DFT results

With a learned potential, quasi-harmonic to first order, at constant pressure, on a structure that the potential relaxed and DFT didn't, we obtain for CdSe (#216) a MLIP-predicted specific heat at constant pressure at room temperature of 48.0 J/(mol K). Experiment gives CdSe (P63mc) a heat capacity of 49.58 J/(mol K) (single crystal, 300 K).
With DFT (PBEsol), we obtain for rock-salt TiN a mean coefficient of linear thermal expansion at room temperature of 6.520 10⁻⁶/K, a thermodynamic Grüneisen parameter γ<sub>th</sub> at room temperature of 1.785, a C<sub>p</sub> at room temperature of 37.24 J/(mol K) and a S_298.15 of 29.42 J/(mol K). Experimentally, TiN (Fm-3m) has a linear thermal expansion coefficient of 9.35 10⁻⁶/K (cubic), a heat capacity of 37.1 J/(mol K) (B1, 298.15 K) and a standard entropy of 30.11 J/(mol K) (rock-salt, 298 K).
With a learned potential, harmonic, on a structure that the potential relaxed and DFT didn't, we obtain for NbFeP (Pnma) an ω<sub>upper</sub>/ω<sub>lower</sub> of the lowest phonon gap (MLIP, 1 if none) of 1.2, a zero-point vibrational energy (ZPVE) from a machine-learning interatomic potential of 51.2 meV per atom and a vibrational entropy at 298 K by a learned potential of 65.4 J/(mol K).
Calculations on RbScInSe<sub>3</sub> (#12) with PBEsol, harmonic yield an ω<sub>upper</sub>/ω<sub>lower</sub> for the first phonon band gap (PBEsol, 1 if none) of 1, a phonon zero-point energy (ZPE) with the PBEsol functional of 23.6 meV per atom, a PBEsol vibrational entropy S<sub>vib</sub> at 298 K of 249.0 J/(mol K) and a harmonic C<sub>v</sub>(298 K) from PBEsol of 144.0 J/(mol K).